Calculated properties

Crystal & Theory & Remark & Dielectric layer mass density [g/cm³] & Electronic contribution to the insulator's dielectric constant \\
\hline
a-Ga$_{0.9}$Si$_{0.1}$O$_{1.55}$ deposited on MoS$_{2}$ monolayer & r2SCAN & a learned potential made the glass; this method failed its lab check & 4.501 & 3.117 \\
a-Lu$_{0.5}$Zr$_{0.5}$O$_{1.5}$N$_{0.17}$ deposited on Ge & r2SCAN & a learned potential made the glass; this method failed its lab check & 7.410 & 4.453 \\